Compound & Symmetry & Case & Theory & Remark & Result \\
\hline
I₅Pu₂ & C2/c & - & r2SCAN+U & - & magnitude of the Pu spin magnetic moment with spin-orbit coupling 5.17 μ_B; net spin magnetic moment including spin–orbit interaction 10.73 μB per formula unit \\
Ni(111) coating on RuO₂(101) (rutile type) & - & - & r2SCAN+rVV10 & - & work of interfacial separation per unit area 2.74 J m-2; work of adhesion (capped at twice the metal surface energy) 2.74 J m-2; wetting angle θ 84 deg; equilibrium interface separation deq 1.39 angstrom \\
BiCa₂CrO₆ & Cmc2₁ & - & r2SCAN+U & - & mean combined spin moment of each Cr atom and the polarization it induces 1 μ_B \\
TiSi(001) [Pnma]/Sb(0001) [R3̄m] stack & - & - & r2SCAN+rVV10 & - & interface separation energy 1.04 J m-2; shortest film–substrate distance 2.70 angstrom; contact potential difference -0.289 eV \\
O₂Sc₂Se & P3̄m1 & -3% uniaxial strain along [0001], other dimensions held & rVV10 & - & calculated bandgap energy 1.21 eV \\
BaZrN₂(001) [P4/nmm]/Ge(100) [Fd3̄m] stack & - & - & r2SCAN+rVV10 & - & shortest film–substrate distance 2.00 angstrom; interface dipole Δ -4.68 eV \\
Ga₂SeY₂ & R3̄m & - & DFT (LDA) & doubtful: it includes the strain energy of another functional's geometry & enthalpy of formation -1.24 eV per atom \\
CaMg₂Bi₂(0001) [P3̄m1]/InSe(0001) [P6₃/mmc] stack & - & - & r2SCAN+rVV10 & - & interface separation energy 0.34 J m-2; shortest film–substrate distance 2.98 angstrom \\
C15b Cu₄InYb & - & - & DFT (r2SCAN) & - & Yb-5d N(EF) per eV per Yb atom 0.43; Yb-4f N(EF) per eV per Yb atom 1.55; Cu-3d N(EF) per eV per Cu atom 0.098; In-5s N(EF) per eV per In atom 0.039; In-5p N(EF) per eV per In atom 0.75 \\
Ni₄PdTi & F4̄3m & Au(Pd) center, 1 in 4 & hybrid DFT (HSE06) & - & density of states N(E) averaged over approximately EF ± 0.4 eV 0.486 states/eV per atom \\
AlZnZr & P6̄m2 & - & DFT (r2SCAN) & - & ħω_p (intraband, unscreened) 3.91 eV; lowest bare plasma energy over all polarisations 2.79 eV; lowest plasmon frequency 15.86 eV; solar energy absorption of an opaque layer 49 %; luminous transmittance of a 10 nm thick film 28 %; spectral width of the indefinite-permittivity range 0.00 eV \\
GeLaS₃ & P2₁/c & at 600 K & DFT (r2SCAN) & - & phonon frequency below which 50% of the heat is carried 34 1/cm; phonon frequency below which 90% of the heat is carried 82 1/cm \\